r²SCAN+rVV10 predicts that SrAt3 in P21/m has a L* of 68, a redness (a*) of -2, a CIELAB b* of 7 and a C* value in CIELAB color space of 7. r²SCAN gives Sc$_4$SiSe$_3$ in I4/mmm, tetragonal a per-axis rms displacement of Sc atoms from equilibrium at 0 K of 0.048 angstrom, a per-axis rms displacement of Si atoms from equilibrium at 0 K of 0.048 angstrom and a per-axis rms displacement of Se atoms from equilibrium at 0 K of 0.040 angstrom. r²SCAN gives LaY$_5$Mg$_6$ in Cmmm, orthorhombic a lanthanum site moment of -0.09 μB. r²SCAN gives Ca$_2$MgPt$_3$ in R$\bar{3}$m, rhombohedral a shear elastic modulus of 45.3 GPa, an elastic modulus of 119 GPa, a Poisson's ratio σ of 0.32, a ρ$_{calc}$ of 9.99 g/cc, an inverse volume compressibility of 108 GPa and a universal anisotropy index A^U of 0.68. r²SCAN predicts that NaLi$_2$PO$_4$ in Pnma, orthorhombic has an electronic contribution to the dielectric constant of 2.38, a phonon contribution to the static permittivity of 3.82, a n of 1.54, a birefringence Δn of 0.007, a sub-gap reflectivity R of 0.046 and an α$_{el}$ of 6.30 Å³ per formula unit. Experiment gives it a refractive index of 1.541 (nalipoite, single crystal, at 589 nm, greatest principal value). r²SCAN+U predicts that BaCuSi4O10 in P4/ncc has an absolute value of the nuclear quadrupole coupling constant of copper of 42.5 MHz, a max. NQR freq. (Cu) of 21.3 MHz, a Si-site V$_{zz}$ of -3.08 ×10²¹ V/m² and a η of the EFG at Si of 0.23. r²SCAN+rVV10 gives the (210) surface of Sc2BiTe in Pbcm a surface energy of 0.9 J m⁻². r²SCAN+rVV10 gives ScTaS$_4$ in P2/m, monoclinic a C44 of 12.1 GPa, a C55 of 12.5 GPa, a C66 of 59.4 GPa, a C15 of 2.8 GPa, a C25 of -3.2 GPa and a C35 of -0.3 GPa. r²SCAN with HSE06 band edges gives substitutional Ga on the Be site in La$_3$BeAlS$_7$ in P6$_3$, hexagonal a (+1/0) charge transition level above the VBM of 2.96 eV and a (+1/0) charge transition level below the CBM of 0.05 eV. r²SCAN gives K$_2$PtRh$_2$O$_6$ in C2/m, monoclinic a m*$_h$,a of 4.8 mₑ, a hole eff. mass (b direction) of 5.1 mₑ and an out-of-plane hole effective mass (⊥ ab) of 50 mₑ. SevenNet-0 (machine-learned potential) predicts that CaPbHf2O6 in Imm2 (+3% biaxial strain in the (100) plane) has a volume per atom of 14 A^3/atom. r²SCAN gives Ca$_3$NiPd$_2$Pt$_6$ in R$\bar{3}$m, rhombohedral a bulk modulus K of 144 GPa. r²SCAN predicts that CaTiTaIr2 in I-4m2 has a NN Ta–Ir separation of 2.56 angstrom, a NN Ti–Ir separation of 2.56 angstrom and a NN Ca–Ir separation of 3.33 angstrom. r²SCAN gives Ca$_3$PbF$_2$ in Cmcm, orthorhombic an energy above the convex hull of 5 meV per atom, an atomization energy per atom of 4.28 eV atom⁻¹, a ρ$_{calc}$ of 4.37 g/cc and a SOC-corrected formation energy of -2.480 eV atom⁻¹. r²SCAN+rVV10 gives C$_5$H$_4$IN$_2$O$_2$Rh in P2$_1$/c, monoclinic a Rh-site V$_{zz}$ of 2.70 ×10²¹ V/m², a η of the EFG at Rh of 0.77, an I-site V$_{zz}$ of 45.3 ×10²¹ V/m², a η of the EFG at I of 0.10, an absolute value of the nuclear quadrupole coupling constant of iodine of 754 MHz and a max. NQR freq. (I) of 226 MHz. r²SCAN gives ScMgRhPt in F$\bar{4}$3m, cubic a computed bandgap of 0.0 eV. r²SCAN gives ScTiNi in Pnma, orthorhombic a C11 of 152 GPa, a C12 of 79.1 GPa, a C13 of 96.9 GPa, a C22 of 177 GPa, a C23 of 83.7 GPa and a C33 of 169 GPa. PET-MAD-S 1.6 (machine-learned potential) gives Ga$_6$BAs$_7$ in R3m, rhombohedral (on the lattice of Al6BAs7) a softest optical mode frequency at q = 0 (negative if unstable) of 36.93 cm^-1. r²SCAN gives CrTeS in F-43m (at 300 K) a cubic force at classical thermal amplitudes (% of harmonic) of 20, a percentage of the inverse lifetime of heat-carrying phonons due to four-phonon collisions of 8 and a coherence contribution to lattice thermal conductivity in percent of 10. r²SCAN predicts that Mg$_2$Pd$_3$Cu(0001) surface in P$\bar{3}$m1, trigonal (terminated by half a layer of Pd, with Mg beneath) has a work function Φ of 3.8 eV. r²SCAN+rVV10 gives amorphous Al68Ti20Si12 oxide (remark: a learned potential made the glass) an ion-clamped dielectric constant of 3.29 and a static dielectric constant κ of 10.5. r²SCAN+rVV10 predicts that Rb4As2Se5 in Cm has a normalized first moment of the occupied Se 4p projected density of states about the VBM of -1.44 eV. r²SCAN+rVV10 gives RbAgGa$_2$Cl$_8$ in P$\bar{3}$, trigonal an energy above the convex hull of 0.0 meV per atom, an atomization energy per atom of 3.21 eV atom⁻¹ and a ρ$_{calc}$ of 3.23 g/cc. r²SCAN+rVV10 predicts that P6422 TaSi2(0001) on P6/mmm VB2(10-11) has an interface separation energy of 3.53 J m⁻², a minimum interfacial distance of 2.15 angstrom and a junction contact potential of -0.37 eV.